| Crystal | Symmetry | Functional | Cell volume [Å³] | Number of formula units Z | Volume per atom [Å³] |
|---|---|---|---|---|---|
| CsZnSbTe3 | Cmcm | r²SCAN+rVV10 | 844.8 | 4 | 35.20 |